Computed values

Calculations on the point defect V_{Te} in AlInAg2Te4 (I-4) with DD-RSH-CAM yield a (0/2+) charge transition level above the VBM of 0.48 eV, a (0/2+) charge transition level below the CBM of 1.36 eV, a (−/0) charge transition level above the VBM of 1.27 eV, a (−/0) charge transition level below the CBM of 0.57 eV, a (2−/−) charge transition level above the VBM of 1.40 eV and a (2−/−) charge transition level below the CBM of 0.44 eV. Calculations on CrFe2Pd2 (I4/mmm) with DFT-HSE06 yield a net magnetization of 2.03 μB per atom. Calculations on Pd2BaAs2 (P4/mmm) with DFT-PBEsol yield a ρ(300 K) of 39.1 μΩ·cm. With DFT-HSE06, we obtain for Zn2Ru2YC (P4/mmm) an E_f of -0.35 eV atom⁻¹.